Calculated properties

W4S4Te3Se (Cm, monoclinic) was studied in PET-MAD-S 1.6+D3(BJ) (machine-learned potential), where its unit cell volume equals 501.6 Å³ and its number of atoms in the cell equals 24. Within r²SCAN+rVV10, sphalerite-type cadmium selenide is found to have a unit cell volume of 227.1 Å³ and a number of formula units Z of 4. Au3Br2I (I4/mmm, tetragonal) was studied in DFT (PBEsol), where its volume of the conventional unit cell equals 281.3 Å³ and its number of atoms in the cell equals 12. GeTa2Te6 (C2/m, monoclinic) was studied in r²SCAN+rVV10, where its volume of the unit cell (Z = 6) equals 1487 Å³ and its volume per atom equals 27.53 Å³. CuPt3 (Pmmm, orthorhombic) was studied in DFT (PBEsol), where its unit-cell volume (4 atoms) equals 56.97 Å³. B3InSb3As (Pmm2) was studied in optPBE-vdW, where its unit cell volume (8 atoms) equals 169.8 Å³. KBaAg2O4 (P4/mmm) was studied in DFT (r2SCAN), where its unit-cell volume (8 atoms) equals 128.3 Å³. MgZrP2 (R-3m, rhombohedral) was studied in PET-OMAD-S (machine-learned potential), where its cell volume V (hexagonal axes, Z = 3) equals 222.9 Å³. Within DFT (PBEsol), Y3In3ZrTe8 (R-3m, rhombohedral) is found to have a unit-cell volume (hexagonal axes) of 1472 Å³ and a number of formula units Z of 3. Within DFT (r2SCAN), IrCuZnGa (I-4m2, tetragonal) is found to have a unit cell volume of 106.3 Å³ and a number of formula units Z of 2. Within r²SCAN+U, ZrVO4 (I41md, tetragonal) is found to have a unit cell volume of 272.4 Å³, a number of formula units Z of 4 and a volume per atom of 11.35 Å³. Within PBEsol+D3(BJ), In5P4Sb (I-4, tetragonal) is found to have a conventional cell volume of 533.5 Å³ and a number of formula units Z of 2.